Computed values

We ran HSE06 + spin-orbit coupling on Ag1 Bi1 S3 Sn1 (P2₁/m, monoclinic) and found that its undoped electrical conductivity over relaxation time along the best-conducting direction at 600 K is 9.4e-05 ×10¹⁸ per Ω m s, its undoped electrical conductivity over relaxation time along the best-conducting direction at 900 K is 0.0091 ×10¹⁸ per Ω m s, its σ2/τ (undoped, 600 K) is 7.5e-05 ×10¹⁸ per Ω m s, its σ2/τ (undoped, 900 K) is 0.0069 ×10¹⁸ per Ω m s, its relaxation-time-normalized conductivity at 600 K (undoped, third-highest principal value) is 3e-05 ×10¹⁸ per Ω m s and its relaxation-time-normalized conductivity at 900 K (undoped, third-highest principal value) is 0.0030 ×10¹⁸ per Ω m s.
We ran r2SCAN + spin-orbit coupling on Cu1 Ge1 Se7 Y3 (P6₃, hexagonal) and found that its σ/τ (undoped, 900 K) is 0.0011 ×10¹⁸ per Ω m s.
When LaMg3As3 (P63/mmc) is calculated with HSE06 + spin-orbit coupling, the σ/τ (undoped, 600 K) is 9.7e-05 ×10¹⁸ per Ω m s and the σ/τ (undoped, 900 K) is 0.0082 ×10¹⁸ per Ω m s.